According to GGA-PBEsol, Sr2Co2CuO5 (space group Amm2) has a density of states within about 0.2 eV of the Fermi level of 0.621 states/eV per atom, a spin polarisation near the Fermi level of -48.87 % and a largest spin moment on one atom of 1.528 μB.
According to r2SCAN meta-GGA, NiCu4Al2 (space group No. 166) (+2.4% [11-20] uniaxial strain) has a density of states within about 0.2 eV of the Fermi level of 0.356 states/eV per atom, an energy relative to the unstrained cell of 2.096 meV/atom and a uniaxial stress, positive in tension of 2.461 GPa.
At the HISS+SOC level, Mg2LaZn4 (space group I4/mmm) (remark: doubtful) shows a density of states within about 0.2 eV of the Fermi level of 0.302 states/eV per atom.
At the DFT-LDA level, Fe7Pd (space group I4/mmm) (on the lattice of Fe7Ni) shows a density of states within about 0.2 eV of the Fermi level of 1.325 states/eV per atom, a spin polarisation near the Fermi level of -6.16 %, a largest spin moment on one atom of 2.139 μB, a magnetocrystalline anisotropy (positive for an easy axis) of 0.011 meV/atom, a magnetocrystalline anisotropy per volume (positive for an easy axis) of 0.170 MJ/m³ and an orbital moment of the most magnetic element of 0.033 μB.
According to TM, Nb2WCo4Ag (space group Pmmm) (on the lattice of Nb2WCo4Ni) has a density of states within about 0.2 eV of the Fermi level of 0.838 states/eV per atom.
At the GGA-PBEsol level, Pb3Se4 (space group No. 12) shows a density of states within about 0.2 eV of the Fermi level of 0.506 states/eV per atom.
At the SOGGA level, Hf3Ir (space group No. 223) shows a density of states within about 0.2 eV of the Fermi level of 1.138 states/eV per atom.
According to DFT-LDA, LaGaO (space group No. 129) has a density of states within about 0.2 eV of the Fermi level of 0.573 states/eV per atom.